Simulation summary

Task: estimate the SevenNet-l3i5 (machine-learned potential) result for Au1 Rh1 Sb2 Ta12 (Pmm2).
Answer: volume of the conventional unit cell 291.9 Å³, number of atoms in the cell 16 and volume per atom 18.25 Å³

Task: estimate the r2SCAN result for Na2Li2RhO4 (C2/m).
Answer: unit-cell volume 197.6 Å³ and number of atoms in the cell 18

Task: estimate the MACE-MPA-0 (machine-learned potential) result for Cu1 O6 Y3 (P-1).
Answer: volume of the unit cell 133.6 Å³ and number of formula units Z 1

Q: What does PBE0+SOC give for Ag2 Bi2 F4 S1 Se1 (Amm2)?
A: The cell volume is 423.0 Å³, the number of formula units Z is 2 and the volume per atom is 21.15 Å³.

Task: estimate the r2SCAN result for PuSi (plutonium monosilicide) (F-43m) (remark: not the ground state).
Answer: unit cell volume 266.7 Å³ and number of formula units Z 4

Task: estimate the r2SCAN result for Be8 Hf9 N18 (Cm).
Answer: volume of the conventional unit cell 1541 Å³, number of atoms in the cell 140 and volume per atom 11.01 Å³

Q: What does HSE06 give for Ba1 Li1 P1 (P4/nmm)?
A: The unit cell volume (Z = 2) is 146.5 Å³ and the volume per atom is 24.42 Å³.

Task: estimate the PBEsol result for Cu2 Ni1 Pt1 (P4/mmm).
Answer: conventional cell volume 48.32 Å³ and number of atoms in the cell 4

Q: What does r2SCAN give for La2 Mn3 O3 P3 Y1 (Cmme)?
A: The volume of the unit cell is 845.3 Å³ and the number of atoms in the cell is 48.

Task: estimate the PBEsol result for HfSiO₄ (hafnium silicate) (Cmmm).
Answer: unit cell volume (12 atoms) 122.9 Å³ and volume per atom 10.24 Å³

Task: estimate the r2SCAN+rVV10 result for Rb1 Sb2 Te4 Tl1 (R-3m).
Answer: volume of the unit cell (hexagonal axes) 842.4 Å³ and number of atoms in the cell 24

Task: estimate the HSE06+D3(BJ) result for S3 Se1 Ti1 Zr1 (Cm).
Answer: unit cell volume 243.4 Å³ and number of atoms in the cell 12

Task: estimate the PET-OMat-S (machine-learned potential) result for Ca2V2O7 (P-1).
Answer: conventional cell volume 304.2 Å³, number of formula units Z 2 and volume per atom 13.83 Å³

Q: What does r2SCAN give for Mo1 O2 Rb2 S2 (C2/c)?
A: The unit-cell volume is 722.7 Å³ and the number of formula units Z is 4.

Task: estimate the rVV10 result for Bi4 S1 Se3 Te2 (R3m).
Answer: unit cell volume (hexagonal axes) 938.7 Å³ and number of formula units Z 3

Task: estimate the r2SCAN result for rhombohedral BiFeO3 (R3c).
Answer: cell volume V (hexagonal axes, Z = 6) 373.5 Å³

Q: What does PBEsol give for zinc-blende gallium antimonide?
A: The volume of the conventional unit cell (Z = 4) is 228.7 Å³ and the volume per atom is 28.58 Å³.

Task: estimate the r2SCAN result for Ba2Ni5Ge4 (C2/m).
Answer: conventional cell volume 420.4 Å³ and number of atoms in the cell 22

Task: estimate the PBEsol result for TiS (P63/mmc).
Answer: unit cell volume 57.19 Å³ and number of atoms in the cell 4

Q: What does LDA give for Ag1 Ga2 La1 Zn1 (I-4m2)?
A: The unit cell volume (Z = 2) is 191.2 Å³.

Q: What does r2SCAN+D4 give for Br7 I7 Si6 (P1)?
A: The unit cell volume (20 atoms) is 751.0 Å³.

Q: What does r2SCAN give for Ag1 Mo6 S4 Se4 (P1)?
A: The unit cell volume (15 atoms) is 297.6 Å³ and the volume per atom is 19.84 Å³.

Task: estimate the rev-vdW-DF2 result for Al4 As1 Bi1 Sb2 (R3m).
Answer: cell volume (hexagonal axes, Z = 3) 691.5 Å³

Task: estimate the r2SCAN result for Sc6Cu4AlIn (Pmmm).
Answer: conventional cell volume 220.2 Å³ and number of formula units Z 1

Task: estimate the PBEsol result for Al8 Co1 Cu3 (C2).
Answer: unit cell volume (24 atoms) 340.0 Å³

Q: What does r2SCAN give for La2 Pt3 Si1 (Pmc2₁)?
A: The volume of the unit cell is 256.1 Å³ and the number of atoms in the cell is 12.

Q: What does r2SCAN give for Cd3 Ga2 Sr1 (P6/mmm)?
A: The volume of the unit cell (Z = 1) is 142.2 Å³.

Q: What does Stillinger-Weber (force field) give for Hg5 Se5 Te1 Zn1 (P3)?
A: The unit cell volume is 336.1 Å³ and the number of formula units Z is 1.

Task: estimate the HSE06 result for Mg2BiSbO6 (R-3).
Answer: volume of the unit cell (hexagonal axes) 376.6 Å³, number of formula units Z 3 and volume per atom 12.55 Å³

Q: What does PBEsol give for As3 In4 P1 (R-3m)?
A: The conventional cell volume (hexagonal axes) is 527.9 Å³ and the number of atoms in the cell is 24.

Task: estimate the PBEsol result for Cl1 I1 Na2 (R-3m).
Answer: conventional cell volume (hexagonal axes) 335.1 Å³ and number of formula units Z 3

Q: What does PET-OMAD-S (machine-learned potential) give for Bi2 Ca1 Mg3 N6 (P1)?
A: The unit cell volume (12 atoms) is 183.2 Å³ and the volume per atom is 15.27 Å³.